crystal	space group	case	functional	remark	result
monoclinic hafnium niobium titanium carbide HfNb₂Ti₃C₆	C2/m	neutral Ti on the Nb site, 36 atoms per supercell	DFT-PBEsol	-	density of states within about 0.4 eV of the Fermi level 0.257 states/eV per atom
tetragonal barium calcium scandium antimonide Ba₂CaScSb₂	P4̄m2	-	DFT (LDA)	doubtful: the average over energy may be far from the value at the Fermi level itself, and can even change the other way	density of states within about 0.4 eV of the Fermi level 1.334 states/eV per atom
alpha-MnSe	Fm3̄m	-	DFT-PBEsol	not the ground state	density of states within about 0.4 eV of the Fermi level 0.642 states/eV per atom; spin polarisation near the Fermi level -28.54 %; largest spin moment on one atom 4.041 μB
triclinic hafnium nickel phosphide Hf₂NiP	P1̄	substitutional Se on the P site, 1 out of 8	rev-vdW-DF2	-	density of states within about 0.4 eV of the Fermi level 0.625 states/eV per atom
monoclinic silver tin antimonide Ag₂SnSb	P2₁/m	neutral Ag on the Sn site, 32 atoms per supercell	r2SCAN+SOC	-	density of states within about 0.4 eV of the Fermi level 0.349 states/eV per atom
orthorhombic Mg₄La₂AuAg intermetallic	Amm2	-	GAM	doubtful: the average over energy may be far from the value at the Fermi level itself, and can even change the other way	density of states within about 0.4 eV of the Fermi level 0.915 states/eV per atom
monoclinic TiIr₂ intermetallic	C2/m	-	DFT-PBEsol	-	density of states within about 0.4 eV of the Fermi level 0.606 states/eV per atom; shear modulus (Hill average) 160.9 GPa; Young's modulus (Hill average) 407.9 GPa; Poisson's ratio (Hill average) 0.268; longitudinal speed of sound in a polycrystal 5.510 km/s; transverse speed of sound in a polycrystal 3.102 km/s
rhombohedral copper sulfide CuS₂	R3̄m	-	DFT (LDA)	-	density of states within about 0.4 eV of the Fermi level 0.392 states/eV per atom
monoclinic ScPdGa₄ intermetallic	P2₁/m	-	DFT-PBEsol	-	density of states within about 0.4 eV of the Fermi level 0.302 states/eV per atom
tetragonal Pd₁₂AuSn₃ intermetallic	P4/mmm	substitutional Co on the Pd site (site 2 of 5), 1 out of 24	DFT-PBEsol	-	density of states within about 0.4 eV of the Fermi level 0.768 states/eV per atom; spin polarisation near the Fermi level -13.02 %; net spin moment of the cell 2.066 μB; largest spin moment on one atom 1.640 μB
orthorhombic calcium lanthanum silver silicide CaLaAgSi₃	Fmmm	substitutional Ga on the Si site (site 1 of 2), 1 out of 12	optB88-vdW	-	density of states within about 0.4 eV of the Fermi level 0.349 states/eV per atom
rhombohedral yttrium niobium sulfide Y₆NbS₁₂	R3̄	-	DFT-r2SCAN	-	density of states within about 0.4 eV of the Fermi level 0.492 states/eV per atom
hexagonal tantalum vanadium silicide TaVSi	P6̄2m	-	MS2	-	density of states within about 0.4 eV of the Fermi level 0.472 states/eV per atom; spin polarisation near the Fermi level -18.87 %; largest spin moment on one atom 1.242 μB
trigonal Nb₃V₂CN₄	P3m1	substitutional Bi on the Nb site (site 1 of 3), 1 out of 12	N12	-	density of states within about 0.4 eV of the Fermi level 0.417 states/eV per atom
orthorhombic LaTi₂PdRh intermetallic	Fmm2	-	DFT-PBEsol	doubtful: it relaxed to a cell whose proportions differ from the given one's by over 8%	density of states within about 0.4 eV of the Fermi level 0.876 states/eV per atom; highest zone-centre vibration of the computed cell 309.7 cm⁻¹; energy of mixing from LaTi2Rh2 and LaTi2Pd2 in the I4/mmm structure -14.68 meV/atom
TiNi9Si2	P4/mmm	neutral Ni vacancy (site 2 of 4), 48-atom cell	DFT-r2SCAN	-	density of states within about 0.4 eV of the Fermi level 0.575 states/eV per atom